Simulation summary

AgPtF$_5$ in No. 15 / r2SCAN + spin-orbit coupling / spin splitting ΔE$_{VB}$: 0.00 meV / spin-splitting coefficient α$_{VB}$: 0.00 eV Å / energy separation of the spin-split conduction bands: 0.00 meV / linear spin-splitting coefficient of the conduction band: 0.00 eV Å
PaTe$_2$Br$_2$ in No. 12 / r2SCAN+rVV10 / DOS at E$_F$: 0.39 per eV per atom
Ti$_2$RuO in No. 63 / r²SCAN / cell volume per atom: 13 Å³/atom
Ti$_4$GeN$_3$ in No. 194 / r²SCAN / principal EFG component V$_{zz}$ at the Ge site: -20.0 ×10²¹ V/m² / EFG asymmetry parameter η at the Ge site: 0.00 / Ge quadrupolar coupling constant C$_Q$ (absolute value): 94.9 MHz / highest zero-field quadrupole resonance frequency of the Ge nuclei: 15.8 MHz
cubic spinel ZnGa$_2$O$_4$, V$_\text{O}$, at the allowed chemical potentials that minimize its formation energy / r2SCAN with HSE06 band edges (remark: further charges may be stable) / formation energy in the +2 charge state with the Fermi level at the valence band maximum: -4.18 eV / formation energy in the +1 charge state with the Fermi level at the valence band maximum: -1.15 eV / formation energy in the 0 charge state with the Fermi level at the valence band maximum: 1.85 eV
BiGaO3 in Pcca, Ga 2p core level, reference: gallium, in space group 64 / r²SCAN / core-electron binding energy (CEBE) measured from the VB top: 1115.75 eV / chemical shift of the core level: -0.65 eV / initial-state contribution to the binding energy shift: -2.58 eV / final-state contribution to the core-level shift: 1.93 eV
Ti4RhN2 in Cmcm / r²SCAN / formation energy: -1.4 eV/atom
Hf$_2$ZnN in No. 194 / r²SCAN / imaginary part of the interband dielectric function at 0.5 eV: 21 / imaginary part of the interband dielectric function at 0.75 eV: 19 / imaginary part of the interband dielectric function at 1 eV: 24 / imaginary part of the interband dielectric function at 1.25 eV: 29 / imaginary part of the interband dielectric function at 1.5 eV: 25 / imaginary part of the interband dielectric function at 2 eV: 21
AuAsAt in No. 2 / HSE06 / theoretical band gap E$_g$: 0.8 eV
TiHg$_2$Cd in No. 123 / r2SCAN + spin-orbit coupling / spin part of the magnetisation: 0.23 T
V3Hf2Ta3C8 in P2/m / MACE-MPA-0 (machine-learned potential) / cell volume per atom: 11 Å³/atom
Cu$_2$CdSiSSe$_3$ in No. 8, +1.6% strain along [100], no Poisson relaxation / HSE06 / theoretical band gap E$_g$: 1.6 eV
BaNi2Si in R-3m / MACE-MPA-0 (machine-learned potential) (remark: without LO-TO splitting) / maximum zone-center phonon frequency (no LO-TO splitting): 326 1/cm
Zr$_3$TiN in No. 12 / r²SCAN / theoretical band gap E$_g$: 0.0 eV
Bi$_2$TeI in No. 166, ε$_{biax}$ = -1.6% in the (0001) plane / LDA (remark: doubtful: the gap is so narrow that the bands may be crossed or inverted) / theoretical band gap E$_g$: 0.0 eV
Cu2SnTe2Se in Imm2, (010) surface / r2SCAN+rVV10 / specific surface energy: 0.4 J/m^2
Sc$_3$Hf$_3$MnTeSe in No. 174, spin-polarized, FM / HSE06 (remark: doubtful: it includes the strain energy of another functional's geometry) / formation energy: -0.5 eV/atom
SrZn$_4$ in No. 139 / r²SCAN / DOS at E$_F$: 0.48 per eV per atom
Sc4MgMn in F-43m, double counting: fixed, bands: r2scan, kelvin: 300 / r2SCAN+DMFT at 300 K with a fixed double counting, paramagnetic / DMFT gap in the paramagnetic phase: 0.0 eV / largest long-lived local moment along one axis in paramagnetic DMFT: 1.09 μ_B / largest instantaneous local magnetic moment along one axis from DMFT: 2.39 μ_B
CsCl-type CsF in Pm-3m / r²SCAN / theoretical band gap E$_g$: 6.8 eV; vs expt.: CsF (Fm-3m): band gap = 10.0 eV
CaY$_3$In$_4$ in No. 166 / r2SCAN+rVV10 / theoretical band gap E$_g$: 0.0 eV
HfRuP in Pnma / r²SCAN / Hf 5d electron count per atom (filled states): 3.1 / centroid of the occupied Hf 5d PDOS (E$_F$ = 0): -3.15 eV / Ru 4d electron count per atom (filled states): 7.3 / centroid of the occupied Ru 4d PDOS (E$_F$ = 0): -2.94 eV / P 3p electron count per atom (filled states): 3.5 / centroid of the occupied P 3p PDOS (E$_F$ = 0): -5.25 eV
RhRuTe$_4$ in No. 14 / r²SCAN / DOS at E$_F$: 0.61 per eV per atom
amorphous lanthanum aluminum oxide (Al/(La+Al) = 0.35) / r2SCAN+rVV10 (remark: a learned potential made the glass; this method failed its lab check; its conductivities tend to be low) / thermal conductivity (Allen-Feldman, 600 K): 0.829 W/mK
CaScS$_2$F in No. 129, temperature: 300 K / r²SCAN / lattice thermal conductivity κ$_L$ in the a direction: 8.3 W/mK / LTC along the b-axis: 8.3 W/mK / c-axis lattice thermal conductivity: 3.8 W/mK
V$_5$GaB$_2$ in No. 140, neutral Vac$_\text{B}$, supercell size: 32 atoms / HSE06 / D(E) averaged from about 0.4 eV below to about 0.4 eV above E$_F$: 0.440 states/eV per atom
Al$_3$BN$_4$ in No. 8 / r²SCAN / average electronic dielectric constant: 4.46
Pd$_3$Au$_4$ in No. 71, (010) surface, 3.9 Å thick layer / optB88-vdW (remark: doubtful: it includes the strain energy of another functional's geometry) / specific surface energy: 1.5 J/m^2
CsKNbSe$_2$S in No. 12 / r2SCAN+rVV10 / cell volume per atom: 34 Å³/atom
trigonal Li3LuAs2 in P-3m1 / PBEsol / wavenumber of the lowest-lying optical phonon at the Brillouin zone centre (negative if imaginary): 111.7 1/cm
Ga$_3$AlN$_4$ in No. 8, Mg$_\text{Ga}$, Wyckoff position 2a (0.25, 0, 0.58) / r2SCAN with HSE06 band edges (remark: further charges may be stable) / ε(-/0) − E$_v$: 0.59 eV / E$_c$ − ε(-/0): 3.13 eV
LiBiO$_2$ in No. 129 / r²SCAN / electronic band gap at the r2SCAN level without SOC: 1.31 eV